According to r2SCAN+rVV10 with HSE06 band edges, PtSTe on InSe has a conduction band offset E_c(PtSTe) − E_c(InSe) of 0.287 eV.

At the r2SCAN+rVV10 with HSE06 band edges level, a bilayer with WTeSe on top of HfS₂ shows a conduction band offset E_c(WTeSe) − E_c(HfS₂) of 0.907 eV.

According to r2SCAN+rVV10 with HSE06 band edges, PbFI on phosphorene has a conduction band offset E_c(PbFI) − E_c(phosphorene) of -0.370 eV.

At the r2SCAN+rVV10 with HSE06 band edges level, a bilayer with InOBr on top of WSi₂N₄ shows a conduction band offset E_c(InOBr) − E_c(WSi₂N₄) of -1.37 eV.